DFT results

HSE06 with spin–orbit coupling gives mobile electrons in tetragonal As₂O₅ a highest power factor normalised by the relaxation time at 300 K of 2.6 ×10¹⁰ W/(m K² s), a highest power factor normalised by the relaxation time at 600 K of 7.1 ×10¹⁰ W/(m K² s) and a highest power factor normalised by the relaxation time at 900 K of 13 ×10¹⁰ W/(m K² s).

GGA-PBEsol predicts that I on the Se site (4-fold site) in orthorhombic CuSe (substitution level 1/18) has an a-axis lattice constant of 3.903 Å, a lattice constant b of 7.015 Å, a c lattice constant of 16.94 Å, a mean dopant–neighbour distance over the 4 closest atoms of 2.644 Å and a change in cell volume per atom of 1.516 %.

r2SCAN+rVV10 predicts that VSe5 (space group Cmcm) (at 300 K) has a median speed of the phonons responsible for heat conduction along the easiest heat-flow direction of 1.8 km s⁻¹ and a median lifetime of phonons carrying heat along the best-conducting direction of 9.9 ps.

HSE gives a monoclinic Zn₂PbCs₂S₄(010) slab (space group C2/m, monoclinic) (4.0 Å thick) a surface EA of 1.92 eV.